Computed values

At the DFT-LDA level, AlBNP (P$\bar{6}$m2) shows a unit cell volume of 55.98 Å³, a number of formula units Z of 1 and a volume per atom of 13.99 Å³.
According to DFT (PBEsol), spinel MgIn$_2$S$_4$ has a volume of the unit cell (56 atoms) of 1245 Å³.
At the rev-vdW-DF2 level, NO$_2$ (P2$_1$/c) shows a cell volume (12 atoms) of 153.5 Å³.
According to r2SCAN meta-GGA, eta-Zr$_3$Zn$_3$O has a volume of the conventional unit cell of 1764 Å³ and a number of atoms in the cell of 112.
According to r2SCAN meta-GGA, Hf$_3$Sn (I4/mmm) has a unit cell volume of 174.1 Å³, a number of formula units Z of 2 and a volume per atom of 21.76 Å³.
At the revPBE level, 3C-Ag shows a unit cell volume (4 atoms) of 73.40 Å³.
According to DFT (PBEsol), Mn$_2$Pd$_3$Ni$_3$ (Pmmm) has a unit cell volume of 100.8 Å³, a number of atoms in the cell of 8 and a volume per atom of 12.60 Å³.
At the DFT (PBE) level, NbMoN$_2$ (P6$_3$/mmc) shows a cell volume (Z = 2) of 83.60 Å³.